Compound  Space group  Case  observed  Functional  K$_{0}$ [GPa]
rhombohedral ordered InP$_{0.5}$As$_{0.5}$  R-3m, no. 166  -  -  PBEsol  78
TcSi  P213  -  -  PBEsol  248
cubic sodium iodide  Fm-3m, no. 225  external pressure of 1.5 GPa  NaI (rocksalt, Fm-3m) at ambient pressure: bulk modulus = 15.1 GPa (293 K)  PET-OMAD-S (machine-learned potential)  23
LaRhO3  Pnma  -  -  r2SCAN  191
trigonal Pb$_{4}$Ba$_{5}$Ra$_{3}$  P-3m1, no. 164  -  -  r2SCAN+rVV10  22
LuTaW2B8  P6/mmm  -  -  r2SCAN  285
tetragonal WTiN  I4$_{1}$md, no. 109  -  -  PBEsol  270
triclinic PbC$_{6}$ClF  P1, no. 1  -  -  r2SCAN+rVV10  87
cubic Pd$_{3}$Ru  Pm-3m, no. 221  -  -  PBE  201
NiGa  Pm-3m  on the lattice of RuGa  -  PBEsol  90
cubic ScNaK$_{2}$F$_{6}$  Fm-3m, no. 225  with the lattice vectors of K$_{2}$NaAlF$_{6}$  -  CHGNet 0.3.0 (machine-learned potential)  80
hexagonal Al$_{2}$GaMg$_{3}$Yb$_{3}$  P-62m, no. 189  -  -  r2SCAN  46
cubic MoNb  Pm-3m, no. 221  -  -  optB88-vdW  219
tetragonal Gd$_{2}$CaN$_{2}$  P4/nmm, no. 129  -  -  r2SCAN  79
B1 barium sulfide  -  external pressure of 1.5 GPa  BaS (Fm-3m) at ambient pressure: bulk modulus = 55.6 GPa  PBEsol  53
Ta2VWC2  P3m1  -  -  MACE-MPA-0 (machine-learned potential)  285